DFT (r2SCAN) gives rhombohedral Na₂BeGeCl₆ [#146] a mean electronic permittivity of 2.80, a mean static permittivity of 6.1, a mean polar phonon of 27 meV and a mean phonon of 23 meV.

DFT (r2SCAN) predicts that rhombohedral SnTa(PO₄)₃ [#161] has a mean electronic permittivity of 2.85.

r²SCAN+rVV10 and r²SCAN gives monoclinic CuGa₅Te₈ [#5] a mean electronic permittivity of 10.54.